formula & functional & p-type pinning energy E_pin(p) − E_VBM(G₀W₀) [eV] & n-type doping limit below the G0W0 CBM [eV] \\
\hline
c-boron phosphide & r²SCAN for the defects, against the other code's G0W0 band edges & -0.58 & -1.19 \\